compound & theory & remark & work function of the parted electrode [eV] \\
\hline
film of Sr$_3$Hf on ZrO$_2$ & DFT (r2SCAN) & a learned potential made the glass & 2.759 \\